First-principles data

## SrZnF4 (Cmc21)
HSE06 results
calculated bandgap energy: 6.9 eV

## Ta5Ga6 (Cmmm), P = 5 GPa
GGA-PBEsol results
calculated bandgap energy: 0.0 eV

## Sc6CS5 (C2/m)
HSE06 results
calculated bandgap energy: 0.0 eV

## Ni2In2Ge (P-3m1)
HSE06 results
calculated bandgap energy: 0.0 eV

## Sr3Al2Sn4 (C2/m)
r²SCAN results
calculated bandgap energy: 0.0 eV

## LaYO4 (Cm)
GGA-PBEsol results
calculated bandgap energy: 3.5 eV

## CaNiF4 (C2/c)
HSE06 results
calculated bandgap energy: 5.8 eV

## MnFe3 (P4/mmm)
r²SCAN results
calculated bandgap energy: 0.0 eV